{"compound": "rhombohedral Ag₂CoIO₆", "space_group": "#146", "method": "r²SCAN+U", "compression modulus [GPa]": 118}
{"compound": "monoclinic V₂Cu", "space_group": "#11", "method": "r2SCAN meta-GGA", "compression modulus [GPa]": 161}
{"compound": "tetragonal PrNi₂P₂", "space_group": "#139", "method": "r2SCAN meta-GGA", "compression modulus [GPa]": 130}
{"compound": "orthorhombic Zr₃RuO", "space_group": "#63", "method": "r2SCAN meta-GGA", "compression modulus [GPa]": 167}
{"compound": "CdHg2ZnS3Se", "space_group": "Pm", "method": "MACE-MPA-0 (machine-learned potential)", "compression modulus [GPa]": 49}
{"compound": "LuTe3", "space_group": "Cmcm", "method": "r2SCAN meta-GGA", "compression modulus [GPa]": 38}
{"compound": "orthorhombic Sr₂Ag₂AsPO₈", "space_group": "#38", "method": "DFT (PBEsol)", "compression modulus [GPa]": 89}
{"compound": "P2O3", "space_group": "P21/c", "method": "r²SCAN+rVV10", "compression modulus [GPa]": 19}